## δ-Sb2Te, dilute-limit Sr incorporation
r2SCAN+rVV10 results
remark: it replaces Sb; with a chemical potential of 0.0 eV for the replaced atom
impurity solution energy relative to its pure element: -3.35 eV

## orthorhombic SrPdIn4 (space group Cmcm, No. 63), dilute-limit As incorporation
r2SCAN results
remark: it replaces In; with a chemical potential of -0.16 eV for the replaced atom
impurity solution energy relative to its pure element: -0.06 eV